r²SCAN run on AgAu6Sn2 (C2/m) finished: Au–Au nearest-neighbor distance = 2.81 Å, shortest Ag–Au distance = 2.82 Å, shortest Au–Sn distance = 2.87 Å
MACE-MPA-0 (machine-learned potential) run on CuAgIr4 (Amm2), uniaxial [010] strain of -1.2% finished: mean atomic volume = 14.5 Å^3/atom